| Crystal | Symmetry | Case | Functional | Remark | Result |
|---|---|---|---|---|---|
| Mo1 Nb1 | P4/nmm | - | r2SCAN | - | Nb 4d partial density of states at the Fermi level per eV per Nb atom 0.51; Mo 4d partial density of states at the Fermi level per eV per Mo atom 0.41 |
| Cl2 Cr1 | Pnnm | - | HSE06 | - | computed electronic band gap 3.9 eV |
| AgGa3As2Se2 | P-4m2 | - | LDA | without LO-TO splitting | highest phonon wavenumber at q = 0 (without LO–TO splitting) 281 1/cm |
| C6H5AgN2O2S | P212121 | - | r2SCAN+rVV10 | - | Ag 4d orbital occupancy per atom 9.9; occupied Ag 4d band center relative to the valence band maximum -1.75 eV; C 2p orbital occupancy per atom 2.4; occupied C 2p band center relative to the valence band maximum -6.02 eV; O 2p orbital occupancy per atom 4.7; occupied O 2p band center relative to the valence band maximum -3.65 eV |
| Cu2 Ga2 S1 Se3(001) slab | C2 | terminated by Se over Ga, from the bulk band edges | r2SCAN | - | VBM depth below vacuum 5.2 eV |
| SiGe (3.125% Ge)/SiGe (75% Ge), coherently strained to (001)-oriented Si0.25Ge0.75 | - | - | HSE06 + spin-orbit coupling | - | CBO (Si0.25Ge0.75 − Si0.96875Ge0.03125) 0.672 eV; VBO (Si0.96875Ge0.03125 − Si0.25Ge0.75) -0.376 eV; computed Eg(Si0.96875Ge0.03125) 0.629 eV; computed Eg(Si0.25Ge0.75) 0.925 eV |
| Al1 Ni2 Ru3 | P3m1 | - | HISS | - | computed electronic band gap 0.0 eV |
| Ir2 Mg1 Pd1 Y3 Zn2 | Amm2 | - | r2SCAN | - | interband part of Im ε(ω) at a photon energy of 0.5 eV 70; interband part of Im ε(ω) at a photon energy of 0.75 eV 46; interband part of Im ε(ω) at a photon energy of 1 eV 38; interband part of Im ε(ω) at a photon energy of 1.25 eV 36; interband part of Im ε(ω) at a photon energy of 1.5 eV 31; interband part of Im ε(ω) at a photon energy of 2 eV 17 |
| Rb2PtC2 (11-20) covered by PtIn2 (110) | - | - | r2SCAN+rVV10 | this method failed a lab check: work of separation | ideal work of separation 0.83 J/m^2 |
| AgZnNiF6 | C2/c | - | r2SCAN+U shifted to the HSE06 gap | - | computed onset–gap separation (E_onset − E_gap) 0.18 eV; direct optical absorption onset E_onset at 10 μm⁻¹ 2.43 eV; coefficient of direct absorption for 589 nm light 0.00 per μm; maximum theoretical PV efficiency for a 0.5-micrometer-thick absorber (direct absorption only) 15.9 % |
| SnWO4 (010) covered by Si2N2O (100) | - | - | r2SCAN+rVV10 | - | shortest interatomic distance across the interface 2.07 Å |
| Ga8 La3 Rh3 | Immm | - | r2SCAN | - | La 5d orbital occupancy per atom 2.1; occupied La 5d band centre relative to EF -2.63 eV; La 4f orbital occupancy per atom 0.2; occupied La 4f band centre relative to EF -1.69 eV; Rh 4d orbital occupancy per atom 8.3; occupied Rh 4d band centre relative to EF -2.43 eV |
| LiBaInCl6 | P312 | (11-20) surface, 6.6 Å film | HSE06 | - | ⟨dNN⟩ 2.429 Å; distance between the top and bottom atomic planes of the slab 6.188 Å; shortest interatomic distance 2.247 Å |
| Al2 Ge2 Zr1 | Cmcm | - | r2SCAN | - | Al–Ge nearest-neighbor distance 2.70 Å; minimum Ge–Ge interatomic distance 2.71 Å; Zr–Ge nearest-neighbor distance 2.82 Å |
| Co1 Mg1 Sc1 | Cmcm | - | r2SCAN | - | Sc 3d partial density of states at the Fermi level per eV per Sc atom 0.61; Co 3d partial density of states at the Fermi level per eV per Co atom 0.40 |
| Cu2 Mg2 Sb4 Sr3 | P-3m1 | - | r2SCAN+rVV10 | - | elastic tensor component C11 107 GPa; elastic tensor component C12 31.8 GPa; elastic tensor component C13 24.5 GPa; elastic tensor component C33 74.9 GPa; elastic tensor component C44 34.0 GPa; elastic tensor component C14 3.8 GPa |